Simulation summary

When Y2Pd4CuSb3 (P-4m2) is calculated with r²SCAN, the permittivity at 633 nm (ε1) is -0.29 and the permittivity at 633 nm (ε2) is 10.

We ran r2SCAN+rVV10 with HSE06 band edges on F on Te's site in HgCdTeSe (R3m) (remark: further charges may be stable) and found that its transition level above valence band (+1/-1) is 0.36 eV and its transition level below conduction band (+1/-1) is 0.05 eV.

When Fm-3m Au(111) on Pa-3 MgTe2(100) is calculated with r2SCAN+rVV10, the shortest distance across is 2.66 Å and the interface dipole is 0.429 eV.

When monoclinic LaIrF₇ (P2₁/c, No. 14) is calculated with r²SCAN, the electrons per atom (filled shells, La 5d) is 0.9, the band centre from the valence band top (filled shells, La 5d) is -4.81 eV, the electrons per atom (filled shells, La 4f) is 0.2, the band centre from the valence band top (filled shells, La 4f) is -4.00 eV, the electrons per atom (filled shells, Ir 5d) is 6.4 and the band centre from the valence band top (filled shells, Ir 5d) is -3.21 eV.

We ran r²SCAN on a neutral barium vacancy (VBa) in cubic BaPdSi (P2₁3, No. 198) (Ba-rich) and found that its unrelaxed formation energy is 3.51 eV and its change of net moment is 0.0 μB.

We ran r2SCAN + SOC on n-type carriers in monoclinic InAsSe₃ (C2/m, No. 12) (remark: The undoped crystal's own electrons and holes change the coefficient by 10 μV/K or more up to 10¹⁹ per cm³ at 600 K and up to 10¹⁹ at 900 K, and the second set's often at heavier doping and lower temperature too. Those values hang on the gap, and on giving electrons and holes the same relaxation time. r2SCAN usually makes a gap too narrow. HSE06 gives these bands a gap of 0.87 eV) and found that its highest power factor over relaxation time (300 K) is 6.8 ×10¹⁰ W/(m K² s).

We ran r²SCAN on NASICON-type NaTi₂(AsO₄)₃ and found that its energy above hull is 0.0 meV/atom, its cohesive energy is 5.05 eV/atom and its density is 3.52 g/cm³.

We ran r²SCAN on rhombohedral Zr₂V₃Co (R-3m, No. 166) and found that its interband ε2 (0.5 eV) is 89, its interband ε2 (0.75 eV) is 67, its interband ε2 (1 eV) is 57, its interband ε2 (1.25 eV) is 55, its interband ε2 (1.5 eV) is 52 and its interband ε2 (2 eV) is 27.

When trigonal Li₂SrO₂ (P-3m1, No. 164) is calculated with PBEsol+D3, the lowest optical phonon at the zone centre (negative if imaginary) is 209.0 cm⁻¹.

We ran r²SCAN on triclinic CsRe(H₃PO₄)(HPO₄)₂ (P-1, No. 2) and found that its mean phonon frequency (Cs) is 48 cm-1, its mean phonon frequency (Re) is 188 cm-1, its mean phonon frequency (H) is 1591 cm-1, its mean phonon frequency (P) is 628 cm-1 and its mean phonon frequency (O) is 509 cm-1.

When K2LiGaF6 (Fm-3m) is calculated with DD-r2SCANH, the calculated smallest direct gap is 12.66 eV.

When orthorhombic La₂Zr₂BiPb (Imma, No. 74) is calculated with PET-MAD-S 1.6 (machine-learned potential), the transverse speed of sound in a polycrystal is 1.827 km/s and the elastic Debye temperature is 196.6 K.